DFT results

Q: What does PBEsol+DMFT at 600 K, paramagnetic give for LaCuO3 [R-3c] (double counting: following, kelvin: 600)?
A: The paramagnet's gap by DMFT is 0.0 eV, the mass enhancement by DMFT is 1.3, the electronic heat capacity coefficient γ by DMFT, per formula unit is 3.6 mJ/(mol K²), the paramagnet's largest lasting local moment along one axis by DMFT is 0.1 μB and the largest instantaneous local moment along one axis by DMFT is 0.94 μB.

Q: What does PBEsol+DMFT at 600 K with a fixed double counting, paramagnetic give for MoPt2-type VNi₂ (double counting: fixed, kelvin: 600)?
A: The paramagnet's gap by DMFT is 0.0 eV, the mass enhancement by DMFT is 1.4, the electronic heat capacity coefficient γ by DMFT, per formula unit is 8.3 mJ/(mol K²), the paramagnet's largest lasting local moment along one axis by DMFT is 0.2 μB and the largest instantaneous local moment along one axis by DMFT is 1.89 μB.

Task: estimate the PBEsol+DMFT at 600 K, paramagnetic result for TiVF6 [P312] (double counting: following, kelvin: 600).
Answer: paramagnet's gap by DMFT 4.5 eV, paramagnet's largest lasting local moment along one axis by DMFT 3.0 μB and largest instantaneous local moment along one axis by DMFT 3.01 μB

Q: What does PBEsol+DMFT at 600 K with a fixed double counting, paramagnetic give for YMnSi [#129] (double counting: fixed, kelvin: 600)?
A: The paramagnet's gap by DMFT is 0.0 eV, the paramagnet's largest lasting local moment along one axis by DMFT is 3.1 μB and the largest instantaneous local moment along one axis by DMFT is 3.33 μB.

Task: estimate the PBEsol+DMFT at 600 K with a fixed double counting, paramagnetic result for Mn₂Fe₂AlB₄ [#71] (double counting: fixed, kelvin: 600).
Answer: paramagnet's gap by DMFT 0.0 eV, mass enhancement by DMFT 2.6, electronic heat capacity coefficient γ by DMFT, per formula unit 91.7 mJ/(mol K²), lasting local moment by DMFT 1.2 μB and instantaneous local moment by DMFT 2.21 μB

Task: estimate the PBEsol+DMFT at 600 K, paramagnetic result for Li₃CrH₂O₂ [#139] (double counting: following, kelvin: 600).
Answer: paramagnet's gap by DMFT 2.2 eV, paramagnet's largest lasting local moment along one axis by DMFT 3.0 μB and largest instantaneous local moment along one axis by DMFT 3.15 μB

Q: What does PBEsol+DMFT at 600 K with a fixed double counting, paramagnetic give for Mn₃As₂ [#216] (double counting: fixed, kelvin: 600)?
A: The paramagnet's gap by DMFT is 0.0 eV, the paramagnet's largest lasting local moment along one axis by DMFT is 3.9 μB and the largest instantaneous local moment along one axis by DMFT is 4.03 μB.

Q: What does PBEsol+DMFT at 600 K, paramagnetic give for PdO2 [P42/mnm] (double counting: following, kelvin: 600)?
A: The paramagnet's gap by DMFT is 0.7 eV, the paramagnet's largest lasting local moment along one axis by DMFT is 0.0 μB and the largest instantaneous local moment along one axis by DMFT is 1.12 μB.

Task: estimate the PBEsol+DMFT at 1200 K with a fixed double counting, paramagnetic result for Heusler Co2MnSb [Fm-3m] (double counting: fixed, kelvin: 1200).
Answer: paramagnet's gap by DMFT 0.0 eV, paramagnet's largest lasting local moment along one axis by DMFT 3.5 μB and largest instantaneous local moment along one axis by DMFT 3.60 μB

Q: What does PBEsol+DMFT at 600 K with a fixed double counting, paramagnetic give for Mg₃Co₅B₂ [#55] (double counting: fixed, kelvin: 600)?
A: The paramagnet's gap by DMFT is 0.0 eV, the mass enhancement by DMFT is 1.7, the electronic heat capacity coefficient γ by DMFT, per formula unit is 49.8 mJ/(mol K²), the paramagnet's largest lasting local moment along one axis by DMFT is 0.4 μB and the largest instantaneous local moment along one axis by DMFT is 1.42 μB.

Task: estimate the PBEsol+DMFT at 600 K with a fixed double counting, paramagnetic result for L21 Co₂TiAl.
Answer: paramagnet's gap by DMFT 0.0 eV, mass enhancement by DMFT 1.7, electronic heat capacity coefficient γ by DMFT, per formula unit 19.5 mJ/(mol K²), largest instantaneous local moment along one axis by DMFT 1.58 μB and paramagnet's largest lasting local moment along one axis by DMFT 0.4 μB

Task: estimate the PBEsol+DMFT at 600 K with a fixed double counting, paramagnetic result for MnCu [#62] (double counting: fixed, kelvin: 600).
Answer: paramagnet's gap by DMFT 0.0 eV, paramagnet's largest lasting local moment along one axis by DMFT 3.5 μB and largest instantaneous local moment along one axis by DMFT 3.64 μB

Task: estimate the PBEsol+DMFT at 600 K, paramagnetic result for BaFeON [#144] (double counting: following, kelvin: 600).
Answer: paramagnet's gap by DMFT 2.1 eV, paramagnet's largest lasting local moment along one axis by DMFT 4.4 μB and largest instantaneous local moment along one axis by DMFT 4.49 μB

Q: What does PBEsol+DMFT at 600 K with a fixed double counting, paramagnetic give for Fe2Ir2H [I4/mmm] (double counting: fixed, kelvin: 600)?
A: The paramagnet's gap by DMFT is 0.0 eV, the paramagnet's largest lasting local moment along one axis by DMFT is 2.1 μB and the largest instantaneous local moment along one axis by DMFT is 2.52 μB.

Task: estimate the PBEsol+DMFT at 600 K with a fixed double counting, paramagnetic result for Gd2MnFeC4 [Pmm2] (double counting: fixed, kelvin: 600).
Answer: paramagnet's gap by DMFT 0.0 eV, mass enhancement by DMFT 2.7, electronic heat capacity coefficient γ by DMFT, per formula unit 44.7 mJ/(mol K²), lasting local moment by DMFT 1.7 μB and instantaneous local moment by DMFT 2.51 μB